formula  space group  method  volume of the unit cell [Å³]  number of formula units Z
LiCsTeBr$_{6}$  #149  mBEEF  356.2  1